Computed values

Formula; Space group; Method; Remark; Result
Co2Ni2CuRu2; Pm; HSE06; another spin order may be lower; magnetic moment per formula unit 8.18 μB
Ag2BeSiTe4; I-4; r2SCAN+rVV10; -; total magnetic moment 0.00 μB/formula unit
Ta3C2N; R-3m; r2SCAN; -; M_tot per f.u. 0.00 μB
Sr6Cr2RuO12; C2/m; r2SCAN; -; M_tot per f.u. 2.00 μB
Cs2AgScCl6; Fm-3m; r2SCAN+rVV10; -; total magnetic moment per formula unit 0.00 μB
Rb2BaCr2O8; R-3m; r2SCAN+rVV10; -; M_tot per f.u. 0.00 μB
Cs4Rb3Fe2F11; I4/mmm; r2SCAN+U; the magnetic order is undecided; magnetic moment 0.00 μB per formula unit
Hf3Ru2Pd; P-3m1; r2SCAN; -; net magnetic moment 0.00 μB per formula unit
Ba2PdCu; R3m; r2SCAN+rVV10; -; total magnetic moment 0.00 μB per formula unit
Te2SeO7; Pmn21; r2SCAN+D4; -; net magnetic moment 0.00 μB per formula unit
MoO(PO4); Cc; r2SCAN+U; -; M_tot per f.u. 0.00 μB
CsCoRuF6; P-1; r2SCAN+U; -; magnetic moment per formula unit 2.00 μB
CaCuSn; Imm2; r2SCAN; -; magnetic moment 0.00 μB/formula unit
MgScAlSiN4; Pc; r2SCAN; -; total magnetic moment 0.00 μB per formula unit
VO2; I41/amd; HSE06; another spin order may be lower; magnetic moment 1.00 μB/formula unit
NdZn; Pm-3m; r2SCAN; 4f moments left out; net magnetic moment 0.00 μB/formula unit
tetragonal TlReO4; -; r2SCAN; -; total spin moment per formula unit 0.00 μB
LaNb3Pb; P4/nmm; r2SCAN; -; total magnetic moment 0.00 μB per formula unit
NiPd3; P4/mmm; r2SCAN; -; total spin moment 1.93 μB per formula unit
Ga3Al; Pm-3m; r2SCAN; -; magnetic moment 0.00 μB/formula unit
Zr2FeRh; Fm-3m; mBEEF; -; total magnetic moment 1.09 μB per formula unit
Rb3AgO; Pm-3m; r2SCAN; -; magnetic moment 0.00 μB/formula unit
ZnZrN; I4/mmm; r2SCAN; -; total magnetic moment 0.00 μB/formula unit
Mn2GaAlIn2; P4mm; SCAN; not the ground state; total magnetic moment 6.87 μB per formula unit